ordered Sr3SbAs0.5P0.5 (space group P2_1/c, No. 14) by r²SCAN+rVV10 → bulk modulus B_0 35 GPa
cubic ZrN (100)/cubic BaSe (100) contact by r²SCAN+rVV10 with HSE06 band edges (remark: this method failed a lab check: a barrier's change between two metals on one substrate) → barrier height Φ_Bn 0.00412 eV, barrier height Φ_Bp 2.66 eV
C3H3CuN2 (space group P21/c) by r²SCAN+rVV10 → density of states effective mass of holes 11 m0, valence band effective density of states N_v at 300 K 8.9e+20 cm^-3, splitting of the top two valence bands 0.00 eV
4H-CdBr2 (0001) [4H polytype]/rhombohedral Ag3AsSe3 (11-20) junction by r²SCAN+rVV10 → W_sep 0.193 J/m², d_min (film–substrate) 3.36 Å, interface dipole potential -0.161 eV